Simulation summary

r2SCAN predicts that orthorhombic scandium iron germanide (Sc4FeGe8) (space group Pmm2, No. 25) has an energy above hull of 77 meV/atom, a cohesive energy of 4.47 eV/atom, a states at Fermi level of 0.35 per eV per atom, an unenhanced Sommerfeld coefficient of 10.5 mJ/(mol K²) and a density of 5.82 g/cm³. r2SCAN gives cubic CaAu3Ga intermetallic (space group Pa-3, No. 205) an energy above hull of 0.0 meV/atom, a cohesive energy of 3.65 eV/atom, a states at Fermi level of 0.32 per eV per atom, an unenhanced Sommerfeld coefficient of 3.80 mJ/(mol K²), a density of 11.97 g/cm³ and a formation energy with spin-orbit coupling of -0.620 eV/atom.